| crystal | symmetry | functional | result |
|---|---|---|---|
| rock-salt TiC | - | GGA-PBE | unit-cell volume 81.36 Å³; number of formula units Z 4 |
| ZrTe₃O₈ | Ia-3, cubic | RPBE | unit-cell volume 1698 Å³; number of atoms in the cell 96 |
| CeCu₃Al₆ | Amm2, orthorhombic | GGA-PBE | unit-cell volume (Z = 2) 342.0 Å³; volume per atom 17.10 Å³ |
| Ag₈WSb₇Te₁₆ | R-3m, rhombohedral | r²SCAN | unit-cell volume (hexagonal axes) 2686 Å³; number of formula units Z 3; volume per atom 27.98 Å³ |
| Ga₂S₃ | I4₁md, tetragonal | SCAN+rVV10 | unit-cell volume 479.0 Å³; number of atoms in the cell 20; volume per atom 23.95 Å³ |
| TlPbI₂Br | P4/mmm, tetragonal | GGA-PBEsol | unit-cell volume 222.6 Å³; number of atoms in the cell 5 |
| CaPtO3 | P6322 | LDA | unit-cell volume (10 atoms) 132.0 Å³ |
| cubic BaFeO3 | Pm-3m | GGA-PBEsol | unit-cell volume (Z = 1) 59.63 Å³ |
| Ce₃O₃S₂ | Pnma, orthorhombic | r²SCAN | unit-cell volume (Z = 4) 590.7 Å³ |
| Sc₃GeC | Pm-3m, cubic | r²SCAN+rVV10 | unit-cell volume (5 atoms) 86.50 Å³ |
| SnSi3S4Te4 | P1 | r²SCAN+D3(BJ) | unit-cell volume (12 atoms) 364.7 Å³ |
| NaCo₅O₆ | P1, triclinic | r²SCAN+U | unit-cell volume (12 atoms) 147.1 Å³; volume per atom 12.26 Å³ |